Computed values

Within G0W0 with the Bethe-Salpeter equation (from r²SCAN), hexagonal actinium trifluoride in P6$_{3}$/mmc is found to have a calculated optical bandgap at the G0W0/BSE level of 9.98 eV, a lowest direct exciton energy (G0W0+BSE) of 9.98 eV and a calculated excitonic binding energy entering the optical bandgap of 0.70 eV.